compound & symmetry & functional & remark & result \\
\hline
orthorhombic Fe-Co-Ni compound Fe$_{2}$CoNi$_{2}$ & #44 & MACE-MPA-0 (machine-learned potential) & - & volume of the unit cell 113.5 Å³; number of atoms in the cell 10 \\
Ba2BiRuO6 & P63/mmc & r2SCAN & - & cell volume V (Z = 4) 643.6 Å³ \\
tetragonal Cs$_{2}$TaNF$_{4}$ & #99 & r²SCAN+rVV10 & - & volume of the conventional unit cell 176.9 Å³; number of atoms in the cell 8 \\
orthorhombic silver selenide (AgSe$_{2}$) & #58 & PBEsol & - & unit cell volume (Z = 2) 135.1 Å³ \\
orthorhombic Ta-Ir-Mn compound Ta$_{2}$Ir$_{5}$Mn & #38 & PET-OMat-S (machine-learned potential) & - & cell volume V 238.4 Å³; number of atoms in the cell 16 \\
HfTa & Cmmm & PBE & - & unit cell volume (Z = 2) 80.30 Å³ \\
TeSe2 & P-3m1 & r²SCAN+rVV10 & - & unit cell volume (Z = 1) 82.29 Å³ \\
tetragonal titanium niobium antimonide (Ti$_{5}$NbSb$_{2}$) & #115 & r2SCAN & - & conventional cell volume (8 atoms) 143.5 Å³ \\
rhombohedral scandium zinc gallium oxide (ScZnGaO$_{4}$) & #160 & r2SCAN & - & volume of the conventional unit cell (hexagonal axes, 21 atoms) 238.4 Å³; volume per atom 11.35 Å³ \\
orthorhombic zirconium titanium nitride (Zr$_{2}$TiN$_{3}$) & #71 & HISS & - & unit cell volume 132.4 Å³; number of formula units Z 2 \\
tetragonal Mn-Au compound MnAu$_{2}$ & #139 & PBEsol & - & cell volume (Z = 2) 95.96 Å³ \\
hexagonal CaCdAsH & #186 & PBEsol & - & cell volume V (Z = 2) 156.1 Å³ \\
orthorhombic Mo-Ru compound MoRu$_{3}$ & #25 & PBEsol & - & unit cell volume 55.18 Å³; number of formula units Z 1; volume per atom 13.79 Å³ \\
LaIr2As2 & P4/nmm & PBEsol & - & unit cell volume 182.8 Å³; number of atoms in the cell 10 \\
BiFeF6 & R-3 & r²SCAN+U & - & unit cell volume (hexagonal axes) 364.1 Å³; number of atoms in the cell 24 \\
marcasite-type nickel diantimonide & - & r2SCAN & - & volume of the conventional unit cell (Z = 2) 126.8 Å³ \\
TlBiF4 & I41/amd & r2SCAN & - & unit-cell volume (24 atoms) 418.3 Å³ \\
orthorhombic Co-Ir compound Co$_{4}$Ir$_{5}$ & #71 & r2SCAN & - & volume of the unit cell 231.7 Å³; number of formula units Z 2 \\
Li8CuN3 & P6/mmm & r²SCAN+rVV10 & - & cell volume V (12 atoms) 127.3 Å³ \\
rhombohedral strontium aluminum hafnium oxide (SrAl$_{2}$HfO$_{6}$) & #155 & MACE-MPA-0+D3(BJ) (machine-learned potential) & - & cell volume (hexagonal axes, 30 atoms) 308.3 Å³ \\
monoclinic SnGe$_{2}$O$_{6}$ & #15 & r2SCAN & - & unit cell volume (Z = 4) 478.4 Å³ \\
ZrTe & P-6m2 & r2SCAN & - & cell volume V 48.52 Å³; number of formula units Z 1 \\
orthorhombic Dy-Ni-Al compound DyNiAl$_{2}$ & #63 & PBEsol & - & conventional cell volume 277.0 Å³; number of atoms in the cell 16 \\
cubic lithium scandium indium iodide (Li$_{2}$ScInI$_{6}$) & #225 & PET-OMat-S (machine-learned potential) & - & conventional cell volume (40 atoms) 1862 Å³ \\
monoclinic AgCuSiS$_{3}$ & #9 & r²SCANh & - & cell volume V (24 atoms) 460.6 Å³ \\
tetragonal lithium zinc titanium oxide (Li$_{2}$ZnTiO$_{4}$) & #129 & r2SCAN & - & unit-cell volume 143.8 Å³; number of atoms in the cell 16; volume per atom 8.990 Å³ \\
tetragonal lithium gallium oxide & #141 & r2SCAN & - & unit cell volume (16 atoms) 138.4 Å³; volume per atom 8.652 Å³ \\
Hf3NbCN2 & I4mm & PBEsol & - & conventional cell volume 181.6 Å³; number of formula units Z 2 \\
cubic sodium silver gallium chloride (Na$_{12}$Ag$_{3}$GaCl$_{16}$) & #229 & r²SCAN+rVV10 & - & volume of the unit cell (64 atoms) 1392 Å³ \\
Sr3CaHf2Sn2O12 & P-4 & PBEsol & - & volume of the conventional unit cell (20 atoms) 263.4 Å³; volume per atom 13.17 Å³ \\
tetragonal Mo-Mn compound MoMn$_{4}$ & #87 & r2SCAN & doubtful & conventional cell volume (10 atoms) 147.9 Å³; volume per atom 14.79 Å³ \\
rhombohedral rubidium copper bismuth arsenide (Rb$_{5}$CuBiAs) & #160 & SevenNet-l3i5 (machine-learned potential) & - & unit cell volume (hexagonal axes) 955.3 Å³; number of atoms in the cell 24 \\